{"compound": "cubic Pd (111)/GaSe (0001) [P63/mmc] interface", "method": "r2SCAN+rVV10 with HSE06 band edges", "remark": "this method failed a lab check: a barrier's change between two metals on one substrate", "electron barrier [eV]": 0.90, "hole barrier [eV]": 0.89}
{"compound": "hexagonal Mn-Rh-Sn compound MnRhSn", "space_group": "#194", "method": "r²SCAN", "mean Bader charge (Mn) [e]": 0.72, "mean Bader charge (Rh) [e]": -1.01, "mean Bader charge (Sn) [e]": 0.30}
{"compound": "orthorhombic BaAg2 (011)/SiO2 (100) [I-42d] interface", "method": "r2SCAN+rVV10 with HSE06 band edges", "remark": "this method failed a lab check: a barrier's change between two metals on one substrate", "electron barrier [eV]": 2.06, "hole barrier [eV]": 5.77}
{"compound": "tetragonal Sr2Ca2BiSbO", "space_group": "#107", "method": "r2SCAN+rVV10 and r2SCAN", "remark": "signs depend on the cell's orientation", "piezoelectric stress coefficient (e15) [C/m²]": 0.00, "piezoelectric stress coefficient (e31) [C/m²]": -0.04, "piezoelectric stress coefficient (e33) [C/m²]": 0.37}
{"compound": "monoclinic Mg(BF4)2", "space_group": "#12", "method": "r2SCAN+rVV10", "electron effective mass [electron masses]": 0.64}
{"compound": "V2AlC MAX phase", "space_group": "#194", "system": "-0.5% biaxial strain in the (11-20) plane", "method": "r²SCAN", "volume [Å³ per atom]": 11.7}
{"compound": "hexagonal Y-Pt-Ga compound Y3PtGa5", "space_group": "#189", "method": "r²SCAN", "shear modulus [GPa]": 66.4, "Young's modulus [GPa]": 162, "Poisson ratio": 0.22, "density [g/cm³]": 7.58, "hydrostatic bulk modulus [GPa]": 95.8, "universal anisotropy index": 0.24}
{"compound": "AgPbOBr", "space_group": "P4/nmm", "method": "r2SCAN+rVV10", "quadrupole coupling size (O) [MHz]": 0.637, "highest NQR line (O) [MHz]": 0.191, "field gradient Vzz (Br) [×10²¹ V/m²]": -3.88, "field gradient's asymmetry (Br)": 0.00, "quadrupole coupling size (Br) [MHz]": 29.0, "highest NQR line (Br) [MHz]": 14.5}